Within DFT-r2SCAN, CY2 (space group Fd-3m) is found to have an electrons outside the atoms per formula unit of 0.32.
Y3AgAu (space group Cmcm) was studied in DFT-r2SCAN, where its electrons outside the atoms per formula unit equals 0.20.
Within DFT-r2SCAN, AlRuSc6 (space group I4/mmm) is found to have an electrons outside the atoms per formula unit of 0.19.
Within DFT-r2SCAN, Mg11Rh2 (space group I-43m) is found to have an electrons outside the atoms per formula unit of 0.36.
Within DFT-r2SCAN, BZr2 (space group R3m) is found to have an electrons outside the atoms per formula unit of 0.05.
Y4RuAg (space group F-43m) was studied in DFT-r2SCAN, where its electrons outside the atoms per formula unit equals 0.11.
AgCo2Sc5 (space group I4/mcm) was studied in DFT-r2SCAN, where its electrons outside the atoms per formula unit equals 0.05.